DFT results

r2SCAN run on K2TaSbO6 (space group R3) finished: unit cell volume (hexagonal axes) = 462.0 Å³, number of atoms in the cell = 30, volume per atom = 15.40 Å³
PBEsol run on Ga3N2P (space group P3m1, trigonal) finished: unit cell volume (12 atoms) = 167.5 Å³
PBEsol run on GaAl5SbAs5 (space group Pmm2, orthorhombic) finished: unit cell volume (12 atoms) = 286.1 Å³
SevenNet-l3i5 (machine-learned potential) run on PbNb2S6 (space group P-31m, trigonal) finished: unit cell volume (9 atoms) = 219.9 Å³, volume per atom = 24.43 Å³
PBEsol run on ZnCd3Si4As8 (space group C2, monoclinic) finished: unit cell volume = 741.3 Å³, number of formula units Z = 2
r2SCAN run on Ti6AgAu (space group Pm-3, cubic) finished: unit cell volume (Z = 1) = 133.0 Å³
r2SCAN run on LiBiP2O7 (space group P1) finished: unit cell volume = 140.5 Å³, number of formula units Z = 1
r2SCAN run on LaMgGe2 (space group I41/amd, tetragonal) finished: unit cell volume = 733.1 Å³, number of atoms in the cell = 32
r²SCAN+rVV10 run on KTlCl4 (space group I41/a, tetragonal) finished: unit cell volume (24 atoms) = 706.8 Å³, volume per atom = 29.45 Å³
r²SCAN+D3(BJ) run on CdHg2Te3 (space group I-4m2, tetragonal) finished: unit cell volume = 417.3 Å³, number of atoms in the cell = 12
r2SCAN run on Rb2KAsO4 (space group I-42m, tetragonal) finished: unit cell volume (Z = 2) = 329.1 Å³, volume per atom = 20.57 Å³
r2SCAN run on Ag3CrO4Cl (space group P4/nmm, tetragonal) finished: unit cell volume = 284.9 Å³, number of atoms in the cell = 18, volume per atom = 15.83 Å³
SevenNet-0 (machine-learned potential) run on YCu3S3 (space group R-3) finished: unit cell volume (hexagonal axes, Z = 6) = 741.0 Å³
PET-OMat-S (machine-learned potential) run on CuPt-type InGaP2 finished: unit cell volume (hexagonal axes) = 283.7 Å³, number of formula units Z = 3, volume per atom = 23.65 Å³
LDA run on MgSnO2 (space group P4mm, tetragonal) finished: unit cell volume (4 atoms) = 66.55 Å³
r2SCAN run on MgOsF6 (space group R-3, rhombohedral) finished: unit cell volume (hexagonal axes, 24 atoms) = 305.8 Å³, volume per atom = 12.74 Å³
r2SCAN run on LiLu4RhSi4 (space group P21/m, monoclinic) finished: unit cell volume = 373.0 Å³, number of formula units Z = 2, volume per atom = 18.65 Å³
HSE06 run on KLi2P (space group Pmmn, orthorhombic) finished: unit cell volume = 172.9 Å³, number of atoms in the cell = 8
SevenNet-0 (machine-learned potential) run on Hf2ZrCN2 (space group I4mm, tetragonal) finished: unit cell volume = 146.2 Å³, number of formula units Z = 2
PBEsol run on Ni4Cd3Al (space group I4/mmm, tetragonal) finished: unit cell volume = 220.3 Å³, number of atoms in the cell = 16, volume per atom = 13.77 Å³
PBE+D3(BJ) run on WSTe (space group P-3m1) finished: unit cell volume (Z = 2) = 123.9 Å³, volume per atom = 20.66 Å³
PET-OMat-S (machine-learned potential) run on GaBPAs (space group Pmm2, orthorhombic) finished: unit cell volume = 68.61 Å³, number of formula units Z = 1
HSE06 run on Y2CrSbO7 (space group Imma, orthorhombic) finished: unit cell volume (Z = 4) = 524.9 Å³
optB88-vdW run on InAlSb2 (space group P4/mmm, tetragonal) finished: unit cell volume = 104.7 Å³, number of formula units Z = 1
r²SCAN+rVV10 run on (NH4)2CdNi(SCN)6 (space group P21/c, monoclinic) finished: unit cell volume (Z = 2) = 876.6 Å³
PET-OMAD-S (machine-learned potential) run on GaAs finished: unit cell volume = 181.7 Å³, number of atoms in the cell = 8
HSE06+D3(BJ) run on PtF2Br2 (space group Cmmm, orthorhombic) finished: unit cell volume = 187.8 Å³, number of formula units Z = 2, volume per atom = 18.78 Å³
LDA run on hexagonal Ni3N finished: unit cell volume (8 atoms) = 73.93 Å³
r²SCAN+rVV10 run on C6H6N2O2Se (space group P-1, triclinic) finished: unit cell volume = 355.1 Å³, number of atoms in the cell = 34
LDA run on Al3BP3As (space group Pmm2, orthorhombic) finished: unit cell volume (Z = 2) = 291.1 Å³
r2SCAN run on Rb2KAg3Sb2 (space group R-3m, rhombohedral) finished: unit cell volume (hexagonal axes) = 801.5 Å³, number of formula units Z = 3
r2SCAN run on SrMgZn2Ga2 (space group P-3m1, trigonal) finished: unit cell volume (Z = 1) = 123.7 Å³, volume per atom = 20.61 Å³